First-principles data

We ran PBEsol+DMFT on Co4 Fe1 V3 (I4/mmm, tetragonal) (7.5 GPa) and found that its electronic specific heat coefficient is 28.568 mJ/(mol K²).
We ran r2SCAN+rVV10 on Bi4 Sc3 Zr1 (Cmmm, orthorhombic) and found that its ΔE_hull is 43 meV per atom, its atomization energy per atom is 4.33 eV atom⁻¹, its density of states at the Fermi level is 0.36 per eV per atom, its bare Sommerfeld coefficient is 6.80 mJ/(mol K²), its calculated density is 8.28 g/cm³ and its formation energy per atom including spin-orbit coupling is -0.709 eV atom⁻¹.
When Au1 La3 N1 (Ima2, orthorhombic) is calculated with r2SCAN+rVV10, the ΔE_hull is 20 meV per atom, the atomization energy per atom is 5.28 eV atom⁻¹, the density of states at the Fermi level is 0.65 per eV per atom, the bare Sommerfeld coefficient is 7.65 mJ/(mol K²), the calculated density is 8.21 g/cm³ and the formation energy per atom including spin-orbit coupling is -1.039 eV atom⁻¹.
We ran DFT-r2SCAN on Cr1 Cu1 Pt2 (Pmmm, orthorhombic) and found that its ΔE_hull is 2 meV per atom, its atomization energy per atom is 5.02 eV atom⁻¹, its density of states at the Fermi level is 0.57 per eV per atom, its bare Sommerfeld coefficient is 5.36 mJ/(mol K²), its calculated density is 15.12 g/cm³ and its formation energy per atom including spin-orbit coupling is -0.322 eV atom⁻¹.
When Ba1 Ir1 O6 Pd1 (P312, trigonal) is calculated with DFT-r2SCAN, the CV at 50 K is 36.0 J/(mol K), the CV at 100 K is 74.7 J/(mol K), the CV at 200 K is 134.1 J/(mol K), the CV at 298 K is 170.1 J/(mol K), the CV at 600 K is 207.9 J/(mol K) and the CV at 1000 K is 217.8 J/(mol K).
We ran DFT-r2SCAN on Ca2Mg3Ga4 (Cmce) and found that its ΔE_hull is 83 meV per atom, its atomization energy per atom is 2.61 eV atom⁻¹, its density of states at the Fermi level is 0.37 per eV per atom, its bare Sommerfeld coefficient is 7.83 mJ/(mol K²) and its calculated density is 3.63 g/cm³.
When Sn-doped PtIn2 (Sn on 1/14 In sites) is calculated with DFT-r2SCAN, the ΔV/V on formation from the elements is -3.44 %, the energy of formation ΔEf is -0.608 eV/atom and the formation energy relative to competing phases is -0.0068 eV/atom.
We ran DFT-r2SCAN on As2 Ca4 N1 (I4/mmm, tetragonal) and found that its ΔE_hull is 59 meV per atom, its atomization energy per atom is 3.93 eV atom⁻¹, its density of states at the Fermi level is 0.43 per eV per atom, its bare Sommerfeld coefficient is 7.14 mJ/(mol K²) and its calculated density is 3.30 g/cm³.
When I1 Nd3 S8 Si2 (C2/c, monoclinic) is calculated with DFT-r2SCAN, the CV at 50 K is 92 J/(mol K), the CV at 100 K is 186 J/(mol K), the CV at 200 K is 273 J/(mol K), the CV at 298 K is 308 J/(mol K), the CV at 600 K is 337 J/(mol K) and the CV at 1000 K is 344 J/(mol K).
When Nb3 Tl1 V2 (Cmmm, orthorhombic) is calculated with PBEsol+DMFT, the electronic specific heat coefficient is 18.126 mJ/(mol K²).
We ran r2SCAN+rVV10 on amorphous Si39Al36B25 oxide (remark: a learned potential made the glass; the cells have voids) and found that its lattice vibrational entropy at 300 K is 1.67 k_B per atom and its E_ZPE is 106 meV per atom.
We ran DFT-r2SCAN on Pd6 Sb1 Zn5 (Cmmm, orthorhombic) and found that its ΔE_hull is 64 meV per atom, its atomization energy per atom is 3.38 eV atom⁻¹, its density of states at the Fermi level is 0.36 per eV per atom, its bare Sommerfeld coefficient is 10.1 mJ/(mol K²), its calculated density is 10.21 g/cm³ and its formation energy per atom including spin-orbit coupling is -0.500 eV atom⁻¹.
When Bi1 S1 Te1 (C2/m, monoclinic) is calculated with r2SCAN+rVV10, the ΔE_hull is 53 meV per atom, the atomization energy per atom is 2.99 eV atom⁻¹, the density of states at the Fermi level is 0.05 per eV per atom, the bare Sommerfeld coefficient is 0.33 mJ/(mol K²), the calculated density is 6.71 g/cm³ and the formation energy per atom including spin-orbit coupling is -0.187 eV atom⁻¹.
When Ta2WS6 (C2/m) is calculated with r2SCAN+rVV10, the ΔE_hull is 84 meV per atom, the atomization energy per atom is 5.86 eV atom⁻¹, the density of states at the Fermi level is 0.29 per eV per atom, the bare Sommerfeld coefficient is 6.21 mJ/(mol K²), the calculated density is 6.98 g/cm³ and the formation energy per atom including spin-orbit coupling is -1.018 eV atom⁻¹.
When melt-quenched amorphous Y2O3-Al2O3-HfO2 (36.1 mol% HfO2 and 25.4 mol% Al2O3, balance Y2O3) is calculated with r2SCAN+rVV10 (remark: a learned potential made the glass), the lattice vibrational entropy at 300 K is 2.26 k_B per atom and the E_ZPE is 70.6 meV per atom.
Measurements on SrSiO3 (C2/c) find a standard entropy of 96.6 J/(mol K) (298 K). When SrSiO3 (Pm-3m) is calculated with a learned potential, harmonic, on a structure that the potential relaxed and DFT didn't, the upper-to-lower edge frequency ratio of the lowest phonon band gap (machine-learning potential, 1 if no gap) is 1.03, the ZPE (MLIP) is 77.7 meV per atom and the vibrational contribution to the entropy at T = 298 K (ML potential) is 72.5 J/(mol K).